First-principles data

intermetallic Mn₂Pt₅Co in P3m1; SevenNet-l3i5 (machine-learned potential); shear modulus (Hill average) 30.76 GPa; Young's modulus (Hill average) 84.63 GPa; elastic constant C11 169.5 GPa; elastic constant C12 114.6 GPa; elastic constant C13 79.35 GPa; elastic constant C33 147.9 GPa